DFT results

r²SCAN gives ordered Cd0.5Zn0.5S (R3m) a ΔEf of -0.86 eV per atom. r²SCAN predicts that La2Co3Ge5 (Ibam) has a ΔEf of -0.53 eV per atom. r²SCAN gives SrCaMg2In4 (R-3m) a ΔEf of -0.37 eV per atom. r²SCAN gives Ca2Sc2O5 (P21/m) a ΔEf of -3.56 eV per atom.